Simulation summary

DFT-r2SCAN predicts that FrInPb (space group P4/nmm) has a shortest In–Pb distance of 3.13 angstrom and a shortest Fr–Pb distance of 3.89 angstrom.
r²SCAN with HSE06 band edges gives the As vacancy (V_As) in Zn2Ge2AsP3 (space group C2, No. 5) (remark: further charges may be stable) a (0/−) CTL above the VBM of 0.65 eV and a (0/−) CTL below the CBM of 1.14 eV.